Calculated properties

PBE against the same structure run on rock-salt ScS [Fm-3m], compare: structure finished: GGA-PBE energy difference, this structure minus the lower one in the trial report = 19 meV atom⁻¹